| crystal | functional | remark | result |
|---|---|---|---|
| P-6c2 BaTiSi3O9(0001) on R-3m Bi2Te2Se(0001) | r2SCAN+rVV10 | - | work of separation 0.27 J/m²; shortest distance across 2.84 Å; interface dipole -0.23 eV |
| Fm-3m CaF2(110) on Fd-3m La2Hf2O7(110) | r2SCAN+rVV10 | - | work of separation 1.10 J/m²; shortest distance across 2.25 Å; interface dipole -0.263 eV |
| BaO(001)–Pb(111) interface | r2SCAN+rVV10 | this method failed a lab check: a work of adhesion's change between two substrates | work of separation 0.560 J/m²; work of adhesion (at most twice the metal's surface energy) 0.563 J/m²; contact angle 77.9 degrees |
| InGaP2(001) [zincblende (100)] on a LaCuO2(01-12) substrate | r2SCAN+rVV10 | - | work of separation 0.776 J/m²; shortest distance across 2.01 Å; interface dipole 1.40 eV |
| c-BN(110) on a HfO2(010) (Pbca) substrate, coincidence cell 4 | r2SCAN+rVV10 | - | work of separation 1.79 J/m²; shortest distance across 1.47 Å; interface dipole 2.00 eV |
| Pnma CoB(001) on P63/mmc Mo2GaC(0001) | r2SCAN+rVV10 | - | work of separation 6.24 J/m²; shortest distance across 2.36 Å; contact potential 0.43 eV |
| Cs2GeF6(111) on a Sb2Te2Se(0001) substrate | r2SCAN+rVV10 | - | work of separation 0.17 J/m²; shortest distance across 3.54 Å; interface dipole -0.26 eV |
| HoTl(100) on an IrAs3(100) substrate | r2SCAN+rVV10 | this method failed a lab check: work of separation | work of separation 4.02 J/m² |
| WO3(001) on a Ta3N5(110) substrate | r2SCAN+rVV10 | - | work of separation 0.670 J/m²; shortest distance across 2.15 Å; interface dipole 0.431 eV |
| RbF(100) on a ZrOS(100) substrate | r2SCAN+rVV10 | - | work of separation 1.24 J/m²; shortest distance across 2.08 Å; interface dipole -1.99 eV |
| MoN(10−11)–Mo(110) interface | r2SCAN+rVV10 | - | work of separation 4.90 J/m²; work of adhesion (at most twice the metal's surface energy) 4.90 J/m²; contact angle 63 degrees; spacing 1.71 Å |
| Hf(0001) on a Sr(0001) substrate | r2SCAN+rVV10 | - | work of separation 1.81 J/m²; shortest distance across 3.30 Å; contact potential 1.73 eV |
| SnSe(100) (Pnma) on a ThSe2(101) substrate | r2SCAN+rVV10 | - | work of separation 0.35 J/m²; shortest distance across 2.73 Å; interface dipole -1.06 eV |
| ZrN(110)–Ru(0001) interface | r2SCAN+rVV10 | - | work of separation 3.56 J/m²; work of adhesion (at most twice the metal's surface energy) 3.56 J/m²; contact angle 84 degrees; spacing 2.19 Å |
| ScPt3(110) on a SrTa4O11(11-20) substrate | r2SCAN+rVV10 | this method failed a lab check: work of separation | work of separation 1.65 J/m² |
| Pd3B(010) on a GeSb2Te4(0001) substrate | r2SCAN+rVV10 | this method failed a lab check: work of separation | work of separation 1.49 J/m² |
| zinc blende-structured SiC(110)–Ta(110) interface | r2SCAN+rVV10 | this method failed its lab check | work of separation 4.19 J/m²; work of adhesion (at most twice the metal's surface energy) 4.19 J/m²; contact angle 62 degrees |
| tetragonal MoO2(100) on a hexagonal Co(10-10) substrate | r2SCAN+rVV10 | - | work of separation 1.85 J/m²; shortest distance across 1.92 Å; contact potential 1.49 eV |
| β-W(100) on a tetragonal HfO2(001) substrate | r2SCAN+rVV10 | this method failed a lab check: work of separation | work of separation 2.74 J/m² |
| ZrSiSe(001) on a TlInTe2(110) substrate | r2SCAN+rVV10 | this method failed a lab check: work of separation | work of separation 0.246 J/m² |
| PtSn(10-11) on a hexagonal MoTe2(0001) substrate | r2SCAN+rVV10 | this method failed a lab check: work of separation | work of separation 0.873 J/m² |
| P63/mmc BaAgP(0001) on R3m InSe(0001) | r2SCAN+rVV10 | - | work of separation 0.431 J/m²; shortest distance across 3.29 Å; interface dipole -2.58 eV |
| Li(110) on an YPt2(110) substrate, coincidence cell 3 | r2SCAN+rVV10 | - | work of separation 2.32 J/m²; shortest distance across 2.47 Å; contact potential -1.22 eV |
| LaB6(111)–Li(110) interface | r2SCAN+rVV10 | - | work of separation 1.40 J/m²; work of adhesion (at most twice the metal's surface energy) 1.10 J/m²; contact angle 0 degrees; spacing 1.75 Å |
| ZnGa2Se4(100) on a FeS2(100) substrate | r2SCAN+rVV10 | - | work of separation 0.56 J/m²; shortest distance across 2.39 Å; interface dipole 0.26 eV |
| PtGe2(010) on a Fe3Al(100) substrate | r2SCAN+rVV10 | - | work of separation 3.68 J/m²; shortest distance across 2.50 Å; contact potential 0.70 eV |
| FeSi(110) on a MgSc2S4(110) substrate | r2SCAN+rVV10 | - | work of separation 1.15 J/m²; shortest distance across 2.21 Å; interface dipole 1.17 eV |
| cubic CdS(111)A on a Sb2Te2Se(0001) substrate | r2SCAN+rVV10 | - | work of separation 0.37 J/m²; shortest distance across 3.17 Å; interface dipole 0.47 eV |
| δ-NbN(100) on a Mg3P2(100) substrate | r2SCAN+rVV10 | this method failed a lab check: work of separation | work of separation 1.03 J/m² |
| NaCl(100) on a cubic HfO2(110) substrate | r2SCAN+rVV10 | - | work of separation 0.677 J/m²; shortest distance across 2.20 Å; interface dipole -0.322 eV |
| CdSnAs2(100) on a CdSnP2(100) substrate, coincidence cell 2 | r2SCAN+rVV10 | - | work of separation 1.58 J/m²; shortest distance across 2.52 Å; interface dipole -0.12 eV |
| Si(100) on a ZnSiAs2(100) substrate, coincidence cell 2 | r2SCAN+rVV10 | - | work of separation 1.60 J/m²; shortest distance across 2.39 Å; interface dipole -0.48 eV |